Compound & Symmetry & System & Method & Remark & Result \\
\hline
rock salt BiLu & Fm-3m & - & r2SCAN+rVV10 & without LO-TO splitting & highest zone-center phonon frequency 118 cm-1 \\
ordered HgTe0.8Se0.2 & R3m & - & r2SCAN+rVV10 & - & width of the hyperbolic range of photon energy 0.00 eV; chroma C* 7; lightness L* 68; redness a* 1; yellowness b* 7; share of sunlight that a flat surface absorbs 65 % \\
NiFe2Ti & P4/mmm & - & r²SCAN & - & states at the Fermi level 0.81 per eV per atom \\
Al2Cu2PtIrHf2 & P-4m2 & - & PET-MAD-S 1.6 (machine-learned potential) & - & bulk modulus 161 GPa \\
CrLi2Cl4 & C2/m & - & r2SCAN+U & - & bulk modulus 24 GPa \\
FeVAsO6 & P42nm & - & HSE06 & - & computed least direct gap 2.97 eV \\
VCo3P3 & Cmc21 & no spin & r2SCAN+rVV10 & - & formation energy -0.54 eV/atom \\
W2CuBiO8 & P-1 & - & r²SCAN & - & electronic permittivity 6.02; ionic permittivity 37.6; refractive index 2.45; birefringence 0.377; reflectance below the gap 0.177; electronic polarisability 23.9 Å³ per formula unit \\
hexagonal La (0001)/tetragonal Mo2B (101) & - & - & r2SCAN+rVV10 & - & work of separation 3.30 J/m²; shortest distance across 2.56 Å; contact potential -0.655 eV \\
Nb3Au2 & I4/mmm & (103) surface, ending in Nb over Nb and Au and, on the other side, ending in Nb over Au & r²SCAN & - & mean surface energy 2.10 J/m²; mean tensile surface stress averaged over directions 1.9 N/m \\
Ba5Ti4GeB10O30 & C2/c & - & r2SCAN+rVV10 & - & volume 11.8 Å³/atom \\
Mn2CuO6 & P-31m & - & r2SCAN+U+rVV10 & - & hole mass (in the ab plane) 2.8 m_e; hole mass (along c) 4.4 m_e \\
Sn3Ti5 & P6_3/mcm & Bi_Ti (8-fold site), 1 in every 20 substituted & r2SCAN+rVV10+SOC & - & density of states within about 0.4 eV of the Fermi level 0.856 states/eV per atom \\
C13H14N2O3 & P-1 & - & r2SCAN+rVV10 shifted to the HSE06 gap & - & refractive index at 589 nm (at 41° from a) 1.52; refractive index at 589 nm (at 32° from c) 1.85; refractive index at 589 nm (at 50° from a) 2.31 \\
C81H19 glass (mass density 3.217 g cm⁻³) & - & - & r2SCAN+rVV10 & a learned potential made the glass & Young's modulus 814.254 GPa; mean coordination 3.844; mean bond length 1.501 Å; formation energy 0.507 eV/atom; pressure 40.462 GPa \\
PrOBr & P4/nmm & - & r2SCAN+rVV10 & - & highest phonon frequency 549 cm-1; highest longitudinal phonon frequency at gamma 541 cm-1; mean phonon frequency 218 cm-1; Debye temperature of the mean phonon frequency 419 K; widest phonon gap 116 cm-1; zero point energy 40.6 meV/atom \\
CuZn2GaTe4 & I-42m & +0.8% biaxial strain in the (100) plane & PBEsol & - & volume 27.5 Å³/atom \\
HfGaAl2 & I4/mmm & neutral Ga-on-Al antisite, 36-atom cell & r2SCAN+D3(BJ)-ATM & - & density of states within about 0.4 eV of the Fermi level 0.278 states/eV per atom \\
SrBaOTe & P4/nmm & - & r2SCAN+rVV10 & - & hole mass (in the ab plane) 7.4 m_e; hole mass (along c) 0.31 m_e \\
In3PtPd2Y3 & P-62m & - & r²SCAN & - & shear modulus 27.4 GPa; Young's modulus 75.4 GPa; Poisson ratio 0.37; density 8.62 g/cm³; hydrostatic bulk modulus 97.8 GPa; universal anisotropy index 1.2 \\
α-VTeO4 & - & - & r2SCAN+U+rVV10 & - & Curie Weiss temperature 17 K \\
Mo4La3O16F & P-1 & F_O, Wyckoff 2i, x = 0.45, y = 0.83, z = 0.0, growth conditions giving the defect its lowest formation energy & r2SCAN with HSE06 band edges & - & formation energy with Fermi level at valence band top (charge +1) -2.64 eV; formation energy with Fermi level at valence band top (charge 0) 1.36 eV; formation energy with Fermi level at valence band top (charge -1) 6.01 eV \\
ordered Hf0.6Zr0.4S1.8Te0.2 & Cm & 2D sheet, 1 layer thick & rVV10 & - & cleavage energy 0.34 J/m2 \\
GaCoHfMg & F-43m & - & RPA@r2SCAN & - & formation energy -0.19 eV/atom \\